{"formula": "Pb2CdSnSe4", "sg": "P2/m, no. 10", "xc": "DFT (LDA)", "volume of the conventional unit cell [Å³]": 203.0, "number of formula units Z": 1}
{"formula": "BaSrCdBr6", "sg": "Imm2, no. 44", "xc": "BLYP", "remark": "doubtful: it relaxed to a cell whose proportions differ from the given one's by over 8%", "volume of the conventional unit cell [Å³]": 679.9, "number of formula units Z": 2}
{"formula": "MgZnSnO4", "sg": "Imma, no. 74", "xc": "rigid-ion Morse (force field)", "volume of the conventional unit cell [Å³]": 321.0, "number of atoms in the cell": 28}
{"formula": "MnFe3In4", "sg": "P4/mmm", "xc": "r2SCAN+rVV10", "remark": "doubtful: it relaxed to a cell whose proportions differ from the given one's by over 8%", "volume of the conventional unit cell [Å³]": 135.6, "number of formula units Z": 1, "volume per atom [Å³]": 16.96}
{"formula": "hexagonal perovskite RbMgH3", "sg": "P63/mmc", "xc": "DFT (r2SCAN)", "volume of the conventional unit cell (Z = 6) [Å³]": 428.1, "volume per atom [Å³]": 14.27}
{"formula": "Cu2ZnGeS2Te2", "sg": "C2, no. 5", "xc": "DFT-PBEsol", "volume of the conventional unit cell [Å³]": 353.1, "number of atoms in the cell": 16}
{"formula": "Rh2CuAl9", "sg": "P-3m1, no. 164", "xc": "r2SCAN+SOC", "volume of the conventional unit cell (Z = 1) [Å³]": 172.8, "volume per atom [Å³]": 14.40}
{"formula": "PdNi2B", "sg": "Cmcm", "xc": "DFT-PBEsol", "volume of the conventional unit cell [Å³]": 162.3, "number of formula units Z": 4}
{"formula": "CaLaPdCu", "sg": "F-43m, no. 216", "xc": "DFT (r2SCAN)", "volume of the conventional unit cell (Z = 4) [Å³]": 370.4, "volume per atom [Å³]": 23.15}
{"formula": "Hg2Pb4SeTe5", "sg": "P3m1, no. 156", "xc": "WC", "volume of the conventional unit cell [Å³]": 479.4, "number of formula units Z": 1}
{"formula": "RbInPo", "sg": "Cmcm", "xc": "DFT (r2SCAN)", "volume of the conventional unit cell (Z = 4) [Å³]": 505.9, "volume per atom [Å³]": 42.16}
{"formula": "YCu", "sg": "Pm-3m", "xc": "AM05", "volume of the conventional unit cell (2 atoms) [Å³]": 39.47}